Calculated properties

At the r2SCAN with HSE06 band edges level, OsB2 on GaN(10-10) (remark: this method failed its lab check) shows a Schottky barrier to the conduction band of 0.58 eV and a Schottky barrier to the valence band of 2.57 eV.
According to r2SCAN with HSE06 band edges, the ScSe/SiGe(100) interface (remark: this method failed its lab check) has a Schottky barrier to the conduction band of 0.96 eV and a Schottky barrier to the valence band of 0.07 eV.
According to r2SCAN+rVV10 with HSE06 band edges, monoclinic NbTe2(20-1)/hexagonal CdS(11-20) (remark: this method failed a lab check: a barrier's change between two metals on one substrate) has a Schottky barrier to the conduction band of 0.900 eV and a Schottky barrier to the valence band of 1.29 eV.
At the r2SCAN+rVV10 with HSE06 band edges level, cubic TaC(100)/orthorhombic AlGaN2(010) [wurtzite (10-10)] (remark: this method failed a lab check: a barrier's change between two metals on one substrate) shows a Schottky barrier to the conduction band of 2.00 eV and a Schottky barrier to the valence band of 2.39 eV.
At the r2SCAN+rVV10 with HSE06 band edges level, Td-WTe2(001)/cubic GaP(110) (remark: this method failed a lab check: a barrier's change between two metals on one substrate) shows a Schottky barrier to the conduction band of 0.95 eV and a Schottky barrier to the valence band of 1.27 eV.
According to r2SCAN+rVV10 with HSE06 band edges, Pm-3m YPd3(111) on P63/mmc Li3As(0001) (remark: this method failed a lab check: a barrier's change between two metals on one substrate) has a Schottky barrier to the conduction band of -0.12 eV and a Schottky barrier to the valence band of 1.20 eV.
According to r2SCAN+rVV10 with HSE06 band edges, Cu(111) on TeO2(100) (paratellurite structure) has a Schottky barrier to the conduction band of 1.61 eV.
According to r2SCAN+rVV10 with HSE06 band edges, hexagonal NbN(10-10)/monoclinic ZnSiO3(010) (remark: this method failed a lab check: a barrier's change between two metals on one substrate) has a Schottky barrier to the conduction band of 1.96 eV and a Schottky barrier to the valence band of 3.59 eV.
According to r2SCAN+rVV10 with HSE06 band edges, CrB-type NiB(010)/orthorhombic Ba2ZnAs2(010) (remark: this method failed a lab check: a barrier's change between two metals on one substrate) has a Schottky barrier to the conduction band of 0.57 eV and a Schottky barrier to the valence band of 0.55 eV.
According to r2SCAN+rVV10 with HSE06 band edges, an Au(111) coating on PbF2(110) has a Schottky barrier to the conduction band of 3.24 eV.
At the r2SCAN+rVV10 with HSE06 band edges level, a Tl(0001) coating on rutile-type TiO2(101) shows a Schottky barrier to the conduction band of 0.38 eV.
At the r2SCAN+rVV10 with HSE06 band edges level, Cr(110) on YAlO3(001) (orthorhombic perovskite structure) shows a Schottky barrier to the conduction band of 2.84 eV.